At the GGA-PBEsol level, Ni3Nb (space group Fmmm, no. 69) shows a linear CTE α_avg (300 K) of 8.874 ppm/°C, a Gruneisen gamma at room temperature of 1.904, an isobaric heat capacity Cp at room temperature of 95.16 J/(mol K) and an entropy at 298.15 K of 114.28 J/(mol K). At the r2SCAN+rVV10 level, MnAg2GeTe4 (space group I-42m, no. 121) shows a S_vib(50 K) of 80.8 J/(mol K), a S_vib(100 K) of 169.6 J/(mol K), a S_vib(200 K) of 289.6 J/(mol K), a S_vib(298 K) of 365.6 J/(mol K), a S_vib(600 K) of 502.4 J/(mol K) and a S_vib(1000 K) of 604.0 J/(mol K). According to r²SCAN, Rh3Pt12Zn (space group P4/mmm) has a ΔE_hull of 12 meV per atom, a cohesive energy (E_coh) of 5.48 eV atom⁻¹, a density of states at the Fermi energy of 1.22 per eV per atom, a bare Sommerfeld coefficient of 45.9 mJ/(mol K²), a mass per unit volume of 18.9 g/cm³ and a formation energy per atom including spin-orbit coupling of -0.105 eV atom⁻¹. At the PBEsol+DMFT level, Al5Co2Sc (space group I4/mmm, no. 139) shows a Sommerfeld parameter γ of 11.960 mJ/(mol K²). At the PBEsol+DMFT level, ZnAgRhY3Mg3 (space group P-6, no. 174) shows a Sommerfeld parameter γ of 18.117 mJ/(mol K²). According to PBEsol+DMFT, a FeMnTa2(1 1 0) slab (space group P4/mmm, no. 123) (4.3 Å thick) has a Sommerfeld parameter γ of 21.052 mJ/(mol K²). At the PBEsol+DMFT level, Co2PtGeSi2 (space group Amm2, no. 38) shows a Sommerfeld parameter γ of 10.944 mJ/(mol K²). According to harmonic phonons (r2SCAN, with PBEsol's Born charges), Al4GdNd3O12 (space group Pm, no. 6) has an upper-to-lower edge frequency ratio of the lowest phonon band gap (r2SCAN, 1 if no gap) of 1, a DFT-r2SCAN zero point energy of 72.1 meV per atom, a DFT (r2SCAN) vibrational entropy at T = 298 K of 346 J/(mol K) and a r2SCAN harmonic phonon heat capacity at 298 K of 366 J/(mol K). According to r²SCAN, AgRhSnS3 (space group Cmcm) has a ΔE_hull of 108 meV per atom, a cohesive energy (E_coh) of 3.83 eV atom⁻¹, a density of states at the Fermi energy of 0.15 per eV per atom, a bare Sommerfeld coefficient of 2.16 mJ/(mol K²), a mass per unit volume of 5.63 g/cm³ and a formation energy per atom including spin-orbit coupling of -0.418 eV atom⁻¹. At the r²SCAN level, a-B20Co31Fe23Ni26 (remark: a learned potential made the glass) shows a phonon contribution to the entropy at room temperature of 3.08 k_B per atom and a ZPE of 47.9 meV per atom. According to PBEsol+DMFT, Co2Cu2Ni3 (space group C2/m, no. 12) has a Sommerfeld parameter γ of 115.85 mJ/(mol K²). At the r²SCAN level, Pd3MgCa4 (space group I4/mcm, no. 140) shows a ΔE_hull of 31 meV per atom, a cohesive energy (E_coh) of 3.38 eV atom⁻¹, a density of states at the Fermi energy of 0.43 per eV per atom, a bare Sommerfeld coefficient of 8.16 mJ/(mol K²) and a mass per unit volume of 4.47 g/cm³. According to PBEsol+DMFT, TaNb3CN3 (space group P4mm) has a Sommerfeld parameter γ of 8.232 mJ/(mol K²). At the r²SCAN level, CeCu2In (space group Fm-3m) shows a molar heat capacity at constant volume at 50 K of 50.8 J/(mol K), a molar heat capacity at constant volume at 100 K of 82.0 J/(mol K), a molar heat capacity at constant volume at 200 K of 94.8 J/(mol K), a molar heat capacity at constant volume at 298 K of 97.6 J/(mol K), a molar heat capacity at constant volume at 600 K of 99.2 J/(mol K) and a molar heat capacity at constant volume at 1000 K of 99.6 J/(mol K). According to r²SCAN, SrCoIrB2 (space group I-4m2) has a ΔE_hull of 39 meV per atom, a cohesive energy (E_coh) of 5.67 eV atom⁻¹, a density of states at the Fermi energy of 0.17 per eV per atom, a bare Sommerfeld coefficient of 2.05 mJ/(mol K²), a mass per unit volume of 7.94 g/cm³ and a formation energy per atom including spin-orbit coupling of -0.464 eV atom⁻¹. At the r²SCAN level, RbLiZn2O3 (space group P42/mnm) shows a molar heat capacity at constant volume at 50 K of 30.8 J/(mol K), a molar heat capacity at constant volume at 100 K of 67.9 J/(mol K), a molar heat capacity at constant volume at 200 K of 117.6 J/(mol K), a molar heat capacity at constant volume at 298 K of 142.1 J/(mol K), a molar heat capacity at constant volume at 600 K of 165.2 J/(mol K) and a molar heat capacity at constant volume at 1000 K of 170.8 J/(mol K). According to r²SCAN, Al8Co2Yb (space group Pbam, no. 55) has a ΔE_hull of 0.0 meV per atom, a cohesive energy (E_coh) of 4.09 eV atom⁻¹, a density of states at the Fermi energy of 0.25 per eV per atom, a bare Sommerfeld coefficient of 6.6 mJ/(mol K²), a mass per unit volume of 4.88 g/cm³ and a formation energy per atom including spin-orbit coupling of -0.435 eV atom⁻¹. According to r2SCAN, harmonic, AGS (AgGaS2) (space group R-3m, no. 166) has an upper-to-lower edge frequency ratio of the lowest phonon band gap (r2SCAN, 1 if no gap) of 1, a DFT-r2SCAN zero point energy of 29.7 meV per atom and a DFT (r2SCAN) vibrational entropy at T = 298 K of 147.6 J/(mol K). In the lab, AgGaS2 (I-42d) shows a standard entropy of 145.1 J/(mol K) (298 K, EMF). At the PBEsol+DMFT level, Fe2Y (space group Fd-3m, no. 227) shows a Sommerfeld parameter γ of 43.02 mJ/(mol K²). At the r2SCAN+rVV10, harmonic, at constant volume level, NbLi2Na2O4 (space group P2/c, no. 13) shows a r2SCAN harmonic phonon heat capacity at 298 K of 179.1 J/(mol K). According to PBEsol+DMFT, CoCuP (space group F-43m, no. 216) has a Sommerfeld parameter γ of 8.499 mJ/(mol K²). At the r²SCAN level, LaTa4Ge2 (space group Cmmm) shows a ΔE_hull of 109 meV per atom, a cohesive energy (E_coh) of 6.59 eV atom⁻¹, a density of states at the Fermi energy of 0.59 per eV per atom, a bare Sommerfeld coefficient of 9.80 mJ/(mol K²), a mass per unit volume of 12.01 g/cm³ and a formation energy per atom including spin-orbit coupling of -0.373 eV atom⁻¹. At the r²SCAN level, Zn4TiHf5 (space group P4/mmm, no. 123) shows a ΔE_hull of 39 meV per atom, a cohesive energy (E_coh) of 4.42 eV atom⁻¹, a density of states at the Fermi energy of 0.57 per eV per atom, a bare Sommerfeld coefficient of 13.3 mJ/(mol K²), a mass per unit volume of 10.97 g/cm³ and a formation energy per atom including spin-orbit coupling of -0.187 eV atom⁻¹. According to PBEsol+DMFT, Ti2Si (space group I4/mcm) has a Sommerfeld parameter γ of 4.077 mJ/(mol K²).